Computed values

Within r2SCAN meta-GGA, hexagonal Rb2GeF6 (P63mc) is found to have a theoretical band gap of 7.29 eV. NbPd2Au2 (C2/m) was studied in r2SCAN meta-GGA, where its theoretical band gap equals 0.00 eV. Within PBE0, K2HgSiTe4 (I-42m) (+1.5% uniaxial strain along [001]) is found to have a theoretical band gap of 2.27 eV. K3NaNp2O9 (P-3m1) was studied in HSE06 hybrid DFT, where its theoretical band gap equals 2.83 eV.